crystal & symmetry & theory & remark & net moment [μB per formula unit] \\
\hline
KNaPaTe$_3$ & #11 & r2SCAN+rVV10 & - & 0.00 \\
TaRe2Al & Fm-3m & DFT (r2SCAN) & - & 0.00 \\
Li4Mn2P3 & C222 & DFT (r2SCAN) & - & 4.00 \\
TaRuCoAl & Pmmm & DFT-PBEsol & another spin order may be lower & 0.63 \\
Ti$_4$As$_3$ & #220 & DFT (r2SCAN) & - & 0.00 \\
K$_2$Ag$_2$TiS$_4$ & #5 & DFT (r2SCAN) & - & 0.22 \\
Fe$_2$Co$_2$Pd$_3$Ni & #10 & DFT (r2SCAN) & another spin order may be lower & 11.98 \\
Li$_3$CeBiAs & #12 & DFT-PBEsol & another spin order may be lower & 0.96 \\
copper(I) gallium oxide (CuGaO$_2$) & #6 & DFT (r2SCAN) & - & 0.10 \\
barium chromate(V) (Ba$_3$Cr$_2$O$_8$) & #166 & DFT-PBEsol & - & 2.00 \\
Ni$_2$Ir$_4$GaAl & #123 & hybrid DFT (HSE06) & another spin order may be lower & 4.27 \\
HfMoS$_2$ & #160 & rev-vdW-DF2 & - & 0.00 \\